DFT results

BiCuO₃ [Pnma] by r²SCAN => compressive thermal stress along a per unit temperature rise in a fixed cell at 300 K 1.1 MPa/K, thermal pressure coefficient along the b axis at 300 K 1.2 MPa/K, compressive thermal stress along c per unit temperature rise in a fixed cell at 300 K 0.53 MPa/K